| compound | space group | functional | remark | electrical conductivity per relaxation time σ/τ of the undoped material at 300 K [×10¹⁸ per Ω m s] | electrical conductivity per relaxation time σ/τ of the undoped material at 600 K [×10¹⁸ per Ω m s] | electrical conductivity per relaxation time σ/τ of the undoped material at 900 K [×10¹⁸ per Ω m s] |
|---|---|---|---|---|---|---|
| cubic barium hexaboride | #221 | r2SCAN+SOC | The undoped crystal's own electrons and holes change the coefficient by 10 μV/K or more up to 10¹⁹ per cm³ at 300 K, up to 10²⁰ at 600 K and up to 10²⁰ at 900 K, and the second set's often at heavier doping and lower temperature too. Those values, of which some even have their sign reversed, hang on the gap, and on giving electrons and holes the same relaxation time. r2SCAN usually makes a gap too narrow. HSE06 gives these bands a gap of 0.40 eV | 1.7 | 5.8 | 11 |
| monoclinic AlAuTe | #12 | HSE06+SOC | - | 46 | 49 | 53 |